Calculated properties

| compound | symmetry | system | functional | remark | result |
|---|---|---|---|---|---|
| Lu3InSe6 | R-3 | (0001) surface plane | r2SCAN+rVV10 | - | surface IP 6.50 eV |
| LaOs4As12 | Im-3 | - | r2SCAN | - | mass density 9.47 g/cm3; formation energy ΔE_cp relative to the most competing phases -24 meV/atom; energy of cohesion 4.61 eV atom⁻¹; DOS at the Fermi level 0.53 per eV per atom |
| BaYb4O5 | I4/m | - | r2SCAN | - | mass density 10.01 g/cm3; formation energy ΔE_cp relative to the most competing phases 89 meV/atom; energy of cohesion 5.44 eV atom⁻¹ |
| Al3NP2 | P3m1 | +0.8% biaxial strain in the (11-20) plane | PBEsol | - | energy difference ΔE with respect to the unstrained lattice 1.246 meV/atom; avg. in-plane stress (+ = tension) 1.561 GPa |
| PdAsS | Pca21 | wavelength: 633, thickness: 10 | PBEsol | - | chroma √(a*² + b*²) 3; solar absorptance of a flat surface 49 %; light transmittance τ_v for a 10-nm-thick layer 27 %; hyperbolic bandwidth 0.00 eV |
| L21 ScNi2Ga | - | - | PET-OMAD-S (machine-learned potential) | - | G_Hill 43.79 GPa; Young's modulus (Voigt–Reuss–Hill average) 118.8 GPa; elastic stiffness coefficient c11 170.8 GPa; elastic stiffness coefficient c12 122.1 GPa; elastic stiffness coefficient c44 64.84 GPa; isotropic Poisson ratio (VRH) 0.357 |
| TlBiSe2 | C2/m | - | PBE | - | volume per atom 30.7 Å3/atom |
| Li2MoO3S | Pmn21 | - | r2SCAN+rVV10 | without LO-TO splitting | ω_max(Γ) 909 1/cm |
| Hf5Al3C | P63/mcm | - | r2SCAN | - | mass density 10.09 g/cm3; formation energy ΔE_cp relative to the most competing phases 66 meV/atom; energy of cohesion 6.10 eV atom⁻¹; DOS at the Fermi level 0.67 per eV per atom |
| UPtIn | P63/mmc | - | PBE | - | volume per atom 20.7 Å3/atom |
| L12 AuCu3 | Pm-3m | - | vdW-DF-cx | doubtful | ⟨v_F⟩ 8.619 10⁵ m/s |
| NaVW2O8 | P1 | - | r2SCAN+U | - | net spin moment 0.17 μB per atom |
| Ti3SbN | Pm-3m | double counting: fixed, kelvin: 600 | PBEsol+DMFT at 600 K with a fixed double counting, paramagnetic | - | band gap of the paramagnetic state from DMFT 0.0 eV; DMFT quasiparticle mass enhancement m*/m_b 1.5; DMFT electronic specific heat coefficient per formula unit 57.3 mJ/(mol K²); largest screened local moment along one axis from paramagnetic DMFT 0.5 Bohr magnetons; max. local √⟨m_z²⟩ (DMFT) 1.66 Bohr magnetons |
| Li6VBr2Cl6 | Fm-3m | - | PBE | - | net spin moment 0.20 μB per atom |
| Ag2PtCl6 | Fm-3m | - | PET-OMat-S (machine-learned potential) | - | lowest zone-center optical phonon frequency (negative if imaginary) -116.5 1/cm |
| CsRb2As | Fm-3m | - | r2SCAN+rVV10 | - | G 9 GPa; Young's modulus 22 GPa |
| GdGa2 | P63/mmc | - | PBE | - | net spin moment 0.00 μB per atom |
| Hg2O | P21/c | - | r2SCAN+rVV10 | - | net spin moment 0.00 μB per atom |
| Ir2N | Fm-3m | - | MACE-MPA-0 (machine-learned potential) | - | lowest zone-center optical phonon frequency (negative if imaginary) -431.3 1/cm |
| Eu2InC | Cmcm | - | r2SCAN | - | mass density 7.39 g/cm3; formation energy ΔE_cp relative to the most competing phases 307 meV/atom; energy of cohesion 3.69 eV atom⁻¹; DOS at the Fermi level 0.91 per eV per atom |
| CaPbSe2 | R-3m | - | r2SCAN, of the electrons alone | - | index of refraction 2.778; Δn 0.077 |
| KN3 | C2/m | gap: HSE06, wavelength: 589, thickness: 500 | r2SCAN+rVV10 with independent particles and HSE06's gap, at 589 nm | - | index of refraction at λ = 589 nm (if hν is below the direct bandgap) 1.79; birefringence Δn at 589 nm for a photon energy below the direct gap 0.853 |
| BiSbSe3 | R3m | - | HSE06 | doubtful: the step to a band edge, which was taken from another method's bands, may not hold here | calculated VBM–CBM gap 0.22 eV |
| FePdF6 | R-3 | - | r2SCAN+U | - | mass density 4.54 g/cm3; formation energy ΔE_cp relative to the most competing phases 45 meV/atom |